Task: estimate the r2SCAN+rVV10 result for PuCsBr2Cl6 in P-1, no. 2.
Answer: valence band effective density of states N_v at 300 K 1.9e+20 cm⁻³, VB1–VB2 splitting in the spin channel of the VBM 0.11 eV and energy spacing ΔE between the α- and β-spin valence-band tops 0.06 eV

Q: What does r2SCAN give for AgSc2YC in P4/mmm, no. 123?
A: The reflectance at a wavelength of 450 nm is 46 %, the reflectance at a wavelength of 550 nm is 43 %, the reflectance at a wavelength of 633 nm is 43 % and the reflectance at a wavelength of 650 nm is 42 %.

Task: estimate the r2SCAN result for Rh2BaGe4S6 in Pbca, no. 61.
Answer: average Bader volume per Ba atom 25.9 Å³, average Bader volume per Rh atom 16.8 Å³, average Bader volume per Ge atom 14.7 Å³ and average Bader volume per S atom 23.7 Å³

Task: estimate the r2SCAN+U result for V2CoSrNa2O8 in P21/c, no. 14.
Answer: valence band effective density of states N_v at 300 K 7.4e+20 cm⁻³, VB1–VB2 splitting in the spin channel of the VBM 0.00 eV and energy spacing ΔE between the α- and β-spin valence-band tops 0.17 eV

Q: What does r2SCAN give for Mo2W2V(310) in C2/m, no. 12?
A: The E_surf is 3.42 J/m2.

Q: What does r2SCAN+rVV10 give for Pa2PuS6 in C2/m?
A: The J_s is 0.28 T and the spin polarisation P(E_F) is 100 %.

Q: What does r2SCAN+rVV10 with HSE06 band edges give for an orthorhombic PtSi(011)/monoclinic Ta2O5(100) stack (remark: this method failed a lab check: a barrier's change between two metals on one substrate)?
A: The Schottky barrier to the conduction band is 0.37 eV and the Schottky barrier to the valence band is 4.32 eV.

Task: estimate the HSE06 with spin–orbit coupling result for an InAs1−xSbx (x = 0.0625)/In0.8125Al0.1875As0.9375Sb0.0625 heterostructure, pseudomorphic on InAs(001).
Answer: conduction band offset (second layer relative to the first layer) 0.236 eV, valence band offset (first layer relative to the second layer) 0.102 eV, calculated bandgap of the first layer 0.212 eV and calculated bandgap of the second layer 0.550 eV

Q: What does r2SCAN give for C40 TaSi2 in P6422?
A: The N(E_F) with SOC is 0.31 per eV per atom and the binding energy per atom relative to free atoms (SOC included) is 6.06 eV atom⁻¹.

Q: What does r2SCAN+rVV10 give for a two-dimensional (2D) nanosheet of Tl5ScS4 in C2/m, no. 12 (2L)?
A: The cleavage energy is 0.44 J/m2.

Q: What does r2SCAN+U give for FeBa2O4 in I4/mmm, no. 139?
A: The volume dependence of the magnetic moment, ∂ln m/∂ln V is 0.16 and the bulk modulus of elasticity is 102 GPa.

Task: estimate the r2SCAN+rVV10 result for a cubic ZnSe(110)/orthorhombic BaMgF4(010) stack.
Answer: ideal work of separation 0.62 J/m2, smallest cross-interface atomic separation 2.14 Å and interfacial dipole shift 1.08 eV

Q: What does HSE06 give for B1 MgTe (-0.5% strain applied along the [001] axis)?
A: The threshold energy for strong absorption (10 per micrometer) is 3.180 eV, the 589 nm reflectivity is 25.07 %, the n at 589 nm is 3.006, the extinction coefficient κ (λ = 589 nm) is 0.000, the n at 193 nm is 2.011 and the extinction coefficient κ (λ = 193 nm) is 2.719.

Q: What does HSE06 give for WTa3S6 in R3, no. 146?
A: The density of states within about 0.2 eV of the Fermi energy is 0.403 states/eV per atom.

Q: What does r2SCAN with HSE06 band edges give for Zr-site Si in polar orthorhombic ZrO2 (remark: further charges may be stable)?
A: The ZPL energy for electron capture by the +2 charge state is 4.36 eV and the configuration-coordinate crossing-point barrier for electron capture by the +2 charge state is 0.04 eV.

Q: What does MACE-MPA-0 (machine-learned potential) give for RuLaGeSi in P21/m, no. 11?
A: The volume per atom is 19.8 Å3/atom.

Task: estimate the r2SCAN result for Sn2InZnBa in I-4m2, no. 119.
Answer: width of the hyperbolic region 0.06 eV and absorptive part ε_2 of the interband dielectric function averaged from 800 to 2500 nm 31

Q: What does r2SCAN give for Sc4SnBiN in Cmcm?
A: The Sc spin moment magnitude (with SOC) is 0.22 Bohr magnetons and the net spin moment μ_S from a spin-orbit calculation is 1.74 μB per formula unit.

Task: estimate the r2SCAN result for Sc4GeSe3 in Cmmm.
Answer: imaginary part of the interband dielectric function at 0.5 eV 9.9, imaginary part of the interband dielectric function at 0.75 eV 6.1, imaginary part of the interband dielectric function at 1 eV 4.3, imaginary part of the interband dielectric function at 1.25 eV 4.9, imaginary part of the interband dielectric function at 1.5 eV 5.7 and imaginary part of the interband dielectric function at 2 eV 8.4

Task: estimate the Boltzmann equation in r2SCAN result for Be2GeO4 in I-42d, no. 122 (temperature: 300).
Answer: orientation-averaged phonon thermal conductivity at 300 K from r²SCAN Boltzmann transport calculations 50.61 W/m·K, κ_lat along the lowest-conductivity axis (T = 300 K, BTE, r²SCAN) 49.78 W/m·K, ratio of maximum to minimum directional lattice thermal conductivity at 300 K from the Boltzmann transport equation with the r2SCAN functional 1.02, average relative linewidth ⟨Γ/ω⟩ at 300 K from the r2SCAN phonon Boltzmann equation 0.40 % and relative coherence contribution to the lattice thermal conductivity at 300 K (BTE, r2SCAN) 1.00 %

Q: What does LDA give for Sn5AuP4(100) in I4/mmm, no. 139 (thickness t = 7.8 Å) (remark: doubtful)?
A: The density of states within about 0.2 eV of the Fermi energy is 0.399 states/eV per atom.

Task: estimate the r2SCAN+rVV10 result for BiLaS3 in P21/m, no. 11.
Answer: CBM effective mass 0.65 m_e

Q: What does r2SCAN give for AlSiO3 in P-31m (at 300 K)?
A: The median MFP of heat-carrying phonons is 140 nm, the median speed of heat-carrying phonons is 6.0 km s⁻¹ and the median τ_ph (heat carriers) is 24 ps.

Q: What does r2SCAN+rVV10 give for CsMnZrS3 in Cmcm?
A: The calculated E_g is 0.00 eV.